O₅TaV (No. 107) was studied in PET-MAD-S 1.6 (machine-learned potential), where its volume of the conventional unit cell (Z = 2) equals 236.7 Å³.

CsHSe (No. 40) was studied in PBEsol, where its volume of the conventional unit cell (Z = 4) equals 376.3 Å³ and its volume per atom equals 31.36 Å³.

rubidium germanium trichloride (RbGeCl₃) (No. 148) was studied in r2SCAN, where its volume of the conventional unit cell (hexagonal axes, 30 atoms) equals 1114 Å³ and its volume per atom equals 37.12 Å³.

Within SevenNet-0 (machine-learned potential), CoNi₅ (No. 65) is found to have a unit cell volume of 130.3 Å³ and a number of formula units Z of 2.

Within PBEsol, MnTe₂Zn (No. 47) is found to have a cell volume V of 89.77 Å³, a number of atoms in the cell of 4 and a volume per atom of 22.44 Å³.

B2 AuMg was studied in EAM (force field), where its unit cell volume equals 38.17 Å³ and its number of atoms in the cell equals 2.

Within optB88-vdW, BaMnSb (No. 129) (remark: not the ground state) is found to have a volume of the unit cell of 176.5 Å³ and a number of atoms in the cell of 6.

Within r2SCAN+rVV10, Tl2SrInCl5 (Cmc21) is found to have a cell volume V (36 atoms) of 1234 Å³ and a volume per atom of 34.28 Å³.